Computed values

r2SCAN+U gives Rb2VO3 in Cmcm a hole mass (along c) of 17 m_e.

r2SCAN+U predicts that Ni5(SeO3)4Br2 in #2 (600 K) has a frequency below which heat is carried in 100 nm grains (50%) of 46 cm-1 and a frequency below which heat is carried in 100 nm grains (90%) of 223 cm-1.

r²SCAN gives monoclinic SrAl2O4 a formation energy of -3.34 eV/atom. As measured, it has a formation enthalpy of -554.98 kcal/mol (298 K).

r2SCAN+rVV10 gives Cs2CaMgSb2 in P-4m2 an energy above hull of 7 meV/atom, a cohesive energy of 2.75 eV/atom, a density of 4.07 g/cm³ and a formation energy with spin-orbit coupling of -0.888 eV/atom.

r2SCAN+SOC predicts that electrons in Ca2WO5 in #14 has a Seebeck coefficient at 900 K (doping 1e+18 per cm³) of -801 μV/K, a Seebeck coefficient at 900 K (doping 1e+19 per cm³) of -602 μV/K, a Seebeck coefficient at 900 K (doping 1e+20 per cm³) of -404 μV/K and a Seebeck coefficient at 900 K (doping 1e+21 per cm³) of -204 μV/K.

r²SCAN predicts that BaCu6Al12 in #166 has an interband ε2 (3 eV) of 15 and an interband ε2 (5 eV) of 4.6.

r2SCAN+U+rVV10 predicts that CdNi2Cl6 in #162 has an energy above hull of 18 meV/atom and a density of 3.77 g/cm³.

r²SCAN gives LaFe6Si6 in P6/mmm a magnetic moment of 0.00 μB/atom.

r2SCAN+rVV10 predicts that NiBi3 in #62 has a mean phonon frequency (Ni) of 160 cm-1 and a mean phonon frequency (Bi) of 64 cm-1.

r²SCAN predicts that a Sr7Ru6O21(0001) slab in #146 (Sr termination above 3 O) has a mean surface energy of 0.59 J/m² and a mean tensile surface stress averaged over directions of -0.8 N/m.

r2SCAN+rVV10 gives Al8As7P in #216 a shear modulus of 45 GPa and a Young's modulus of 114 GPa.

PBEsol predicts that MgTiGa2 in #123 (with the lattice vectors of MgZrGa2) has a resistivity at 300 K of 15.0 μΩ cm.

r2SCAN+rVV10 gives Ba2Mn2Sb2O in P63/mmc a mean on site force constant (Ba) of 75 N/m, a mean on site force constant (Mn) of 112 N/m, a mean on site force constant (Sb) of 90 N/m and a mean on site force constant (O) of 131 N/m.

r²SCAN gives Mg2GaTaN4 in #31 a formation energy of -1.09 eV/atom.

PBEsol gives BaTeH6 in C2 a transverse speed of sound in a polycrystal of 1.539 km/s and an elastic Debye temperature of 216.1 K.

GW (G0W0@PBEsol) gives Mg5CdTe6 in #157 a theoretical band gap of 3.18 eV.

r2SCAN+rVV10 gives Tl2In10Sn3Te19 in #5 a bulk modulus of 18 GPa.

HSE06 gives the Sn 3d5/2 core level of SnNb2O6 in #15 a binding energy from the valence band top of 482.25 eV.

PET-OMat-S (machine-learned potential) predicts that AlB2 in #191 (uniaxial [1-100] strain of -1%) has an energy relative to the unstrained cell of 1.393 meV/atom and a uniaxial stress, positive in tension of -5.295 GPa.

r2SCAN+U gives Sr2BiFeO6 in #225 a sizes of spin moments (with spin-orbit coupling, Fe) of 3.91 μB.

r2SCAN+rVV10 predicts that C4H14CuK2N6O8 in P21/c has an elastic constant (C44) of 14.7 GPa, an elastic constant (C55) of 11.1 GPa, an elastic constant (C66) of 6.2 GPa, an elastic constant (C15) of -0.7 GPa, an elastic constant (C25) of -0.6 GPa and an elastic constant (C35) of -4.0 GPa.

r²SCAN gives SrScGa2Al2 in #164 an interband ε2 (3 eV) of 13 and an interband ε2 (5 eV) of 5.9.

r2SCAN+U+rVV10 predicts that VTeF2 in #13 has a magnetic moment of 0.00 μB/atom.

r²SCAN predicts that Bi and Sr on each other's sites in tetragonal SrBi2Ta2O9 (charge: 0) has an energy to exchange two nearby atoms of 0.28 eV.

r²SCAN gives Gd2VZnAs2O2 in P-4m2 a plasma frequency of 1.84 eV, a rms Fermi velocity of 2.73 ×10⁵ m/s, a resistivity times mean free path of 43.5 ×10⁻¹⁶ Ω m², a lowest plasma frequency of 0.56 eV, a highest plasma frequency of 2.22 eV and a resistivity times mean free path along best axis of 30.4 ×10⁻¹⁶ Ω m².

r2SCAN+U predicts that ZnNi4O5 in Immm has a gap slope with pressure of 26.7 meV/GPa, a theoretical gap slope with log volume of -5.57 eV, a theoretical least direct gap slope with log volume of -5.53 eV, a log moment slope with log volume of 0.11 and a hydrostatic bulk modulus of 209 GPa.

r2SCANh predicts that Cd3Be3Se4Te2 in #156 has a volume of 24.6 Å³/atom.

r2SCAN+rVV10 gives NiV2Se4S2 in C2/m a colour CIELAB (L*) of 70, a colour CIELAB (a*) of 2, a colour CIELAB (b*) of -1 and a colour CIELAB (C*) of 2.

r²SCAN gives CaTi(BO3)2 in R-3 a formation energy of -3.05 eV/atom.

Meep, on r2SCAN+D4 gives Hf2C in #166 a wire-grid extinction ratio at 248 nm of 32.9 dB and a wire-grid transmittance at 248 nm of 44 %.

HSE06 predicts that zinkosite (ZnSO4) has an electronic permittivity of 2.75, a refractive index of 1.66, a birefringence of 0.012, a reflectance below the gap of 0.061 and an electronic polarisability of 6.03 Å³ per formula unit. When ZnSO4 (Pnma) is measured, the refractive index is 1.658 (298 K).

r2SCAN with HSE06 band edges predicts that O on P's site in pseudocubic Si3P4 in P-43m has an emission width at 300 K (hole capture at charge 0) of 0.27 eV.